Calculated properties

| Crystal | Symmetry | Method | Result |
|---|---|---|---|
| CuCoCrF6 | P-31c, trigonal | r²SCAN+U | distance to the convex hull 111 meV/atom; mass per unit volume 4.48 g/cm^3 |
| Ba2SmMoO6 | P-1, triclinic | r²SCAN+U | electron DOS effective mass 1.9 m₀; N_C (300 K) 6.4e+19 cm⁻³; ΔE to next CB (same spin) 0.19 eV; hole effective mass 5.0 m₀; density-of-states mass m_d* for holes 8.6 m₀; valence band effective density of states N_v at room temperature 6.3e+20 cm⁻³ |